DFT results

Task: estimate the DFT-r2SCAN result for orthorhombic Au3CaIn3 (Pmmn).
Answer: hyperbolic window width 0.00 eV and absorptive part ε_2 of the interband dielectric function averaged from 800 to 2500 nm 51

Task: estimate the DFT-r2SCAN result for orthorhombic CaLa3Ru (Pmmm).
Answer: hyperbolic window width 0.00 eV and absorptive part ε_2 of the interband dielectric function averaged from 800 to 2500 nm 35

Q: What does DFT-r2SCAN give for monoclinic Cu2Ga4Mg (C2/m)?
A: The hyperbolic window width is 0.00 eV and the absorptive part ε_2 of the interband dielectric function averaged from 800 to 2500 nm is 60.

Q: What does DFT-r2SCAN give for hexagonal CuMg3Rh2Y3 (P-62m)?
A: The hyperbolic window width is 0.00 eV and the absorptive part ε_2 of the interband dielectric function averaged from 800 to 2500 nm is 44.

Task: estimate the DFT-r2SCAN result for Ba2Pd4In3Bi (P-4m2).
Answer: hyperbolic window width 0.00 eV and absorptive part ε_2 of the interband dielectric function averaged from 800 to 2500 nm 40

Task: estimate the r²SCAN+rVV10 result for monoclinic As2SSn6Te3 (C2/m).
Answer: hyperbolic window width 0.00 eV and absorptive part ε_2 of the interband dielectric function averaged from 800 to 2500 nm 25

Task: estimate the DFT-r2SCAN result for tetragonal AuHfNi (I4mm).
Answer: hyperbolic window width 0.00 eV and absorptive part ε_2 of the interband dielectric function averaged from 800 to 2500 nm 11

Q: What does DFT-r2SCAN give for hexagonal CHfSbZr (P-6m2)?
A: The hyperbolic window width is 0.00 eV and the absorptive part ε_2 of the interband dielectric function averaged from 800 to 2500 nm is 28.